DFT results

Crystal; Space group; Functional; Result
orthorhombic silicon disulfide; Ibam, #72; MACE-MPA-0 (a learned potential that was trained on PBE), at its own relaxed structure and not DFT's; unit cell volume (12 atoms) 353.3 Å³
B1 barium sulfide; -; PET-MAD-S 1.6+D3(BJ) (machine-learned potential); unit-cell volume (8 atoms) 260.7 Å³
Sr2PdH4; I4/mmm; vdW-DF-cx; cell volume (14 atoms) 203.6 Å³
LaAg₂Sn₂; I4/mmm, #139; GGA-PBEsol; "unit cell volume (Z = 2) 237.9 Å³; volume per atom 23.79 Å³"
Ag₂MnSnS₄; I4̄2m, #121; MACE-MPA-0 (machine-learned potential); "unit cell volume (Z = 2) 382.4 Å³; volume per atom 23.90 Å³"
Sc₂TiPt₅; I4/mmm, #139; GGA-PBE; "cell volume V 262.2 Å³; number of atoms in the cell 16; volume per atom 16.39 Å³"
inverse perovskite Ca₃SnO; -; GGA-PBEsol; "unit cell volume 109.4 Å³; number of atoms in the cell 5"
Li₂BeSnSe₄; I4̄, #82; HSE; "cell volume 366.6 Å³; number of atoms in the cell 16"